Simulation summary

ordered Ga0.25Al0.75As (space group Amm2, orthorhombic) / r2SCAN meta-GGA / conventional cell volume 365.5 Å³ / number of atoms in the cell 16
Bi2PdHf2 (space group I4/mmm, tetragonal) / r2SCAN meta-GGA / conventional cell volume (Z = 2) 248.6 Å³
In2PAs (space group P-4m2, tetragonal) / GGA-PBE / conventional cell volume 226.1 Å³ / number of formula units Z 2 / volume per atom 28.26 Å³
LaGeBi (space group Cmcm, orthorhombic) / rev-vdW-DF2 / conventional cell volume (12 atoms) 339.4 Å³
Mg4InPSe4 (space group Pmn21) / r²SCAN+rVV10 / conventional cell volume 1712 Å³ / number of atoms in the cell 80 / volume per atom 21.40 Å³
ordered GeS0.375Se0.625 (space group C2/m, monoclinic) / r2SCAN meta-GGA / conventional cell volume (32 atoms) 677.2 Å³ / volume per atom 21.16 Å³
In2Ti6H (space group P-3m1, trigonal) / r2SCAN meta-GGA / conventional cell volume 144.7 Å³ / number of atoms in the cell 9 / volume per atom 16.08 Å³
ZrHfCN (space group P-6m2, hexagonal) / GGA-PBEsol / conventional cell volume 96.56 Å³ / number of formula units Z 2
Mn2Mg3LiTe6 (space group P1, triclinic) / r2SCAN meta-GGA / conventional cell volume 389.9 Å³ / number of formula units Z 1
Y5LaAs6 (space group C2/m, monoclinic) / r²SCAN+rVV10 / conventional cell volume (24 atoms) 606.7 Å³
Ti2Sr2As2OF2 (space group I4/mmm, tetragonal) / r2SCAN meta-GGA / conventional cell volume 318.3 Å³ / number of atoms in the cell 18 / volume per atom 17.68 Å³
potassium fluoride (KF) (space group Fm-3m, cubic) / PET-OMAD-S (machine-learned potential) / conventional cell volume (Z = 4) 149.7 Å³
HgCdSeTe (space group Pmm2) / PET-OMat-S (machine-learned potential) / conventional cell volume 133.8 Å³ / number of atoms in the cell 4 / volume per atom 33.46 Å³
ZnSn2Cl6 (space group R3) / rev-vdW-DF2 / conventional cell volume (hexagonal axes) 711.7 Å³ / number of formula units Z 3
GaInLa2 (space group P4/mmm, tetragonal) / r²SCAN+rVV10+SOC / conventional cell volume 113.7 Å³ / number of formula units Z 1 / volume per atom 28.41 Å³
Ru3Rh (space group Pm-3m) / r2SCAN meta-GGA / conventional cell volume (Z = 1) 54.47 Å³